r²SCAN+rVV10 run on GaP(110) with a Si(110) overlayer finished: work of separation = 2.81 J/m², shortest distance across = 2.28 Å, interface dipole = 0.11 eV
r²SCAN with HSE06 band edges run on Sm(SeO3)Cl (Pnma), substitutional Ce impurity at the Sm site (CeSm) (remark: 4f levels left out) finished: transition level above valence band (+1/0) = 2.25 eV, transition level below conduction band (+1/0) = 3.80 eV, transition level above valence band (0/-2) = 4.72 eV, transition level below conduction band (0/-2) = 1.32 eV, transition level above valence band (-2/-3) = 4.77 eV, transition level below conduction band (-2/-3) = 1.27 eV